Simulation summary

r2SCAN with HSE06 band edges gives a P_N center in calcium azide (Ca(N3)2) [Fddd, #70] (Wyckoff position 16g (0.12, 0.12, 0.5)) a ZPL energy for hole capture by the -1 charge state of 2.98 eV, a dFC (hole capture, initial charge state -1) of 1.55 eV, a mean energy of the phonons coupled to hole capture by a centre of charge -1 of 74 meV, a lower-bound Huang-Rhys factor for capture of a hole by the defect with charge -1 of 20.9, a classical energy barrier for hole capture by multiphonon emission at charge -1 of 0.33 eV and a peak emission energy Eem for hole capture at charge -1 (if radiative) of 1.43 eV.
hybrid DFT (HSE06) predicts that a F_O center in Al25O62.5Si12.5 glass (mean value for the sites sampled) (remark: this method failed its lab check; a learned potential made the glass; HSE06 spreads holes too much in silica; only 2 of 6 sites gave a value) has an effective Hubbard U in charge state 0 of -2.07 eV.
r2SCAN+U shifted to the HSE06 gap predicts that CaV2(HPO4)(PO4)2 [P2_1/c, #14] has a direct optical absorption onset E_onset at 1 μm⁻¹ of 2.93 eV, a calculated onset energy in excess of the band gap Eg of 0.06 eV, a linear absorption coefficient (direct transitions, 589 nm) of 0.00 per μm and a limiting efficiency of a 0.5-micrometre-thick solar cell based on the direct absorption spectrum of 2.9 %.
r2SCAN shifted to the HSE06 gap gives lanthanum fluoride (LaF3) [P-3c1, #165] a direct optical absorption onset E_onset at 1 μm⁻¹ of 9.91 eV, a calculated onset energy in excess of the band gap Eg of 0.14 eV, a direct optical absorption onset E_onset at 10 μm⁻¹ of 10.05 eV, a linear absorption coefficient (direct transitions, 589 nm) of 0.00 per μm and a limiting efficiency of a 0.5-micrometre-thick solar cell based on the direct absorption spectrum of 0.0 %.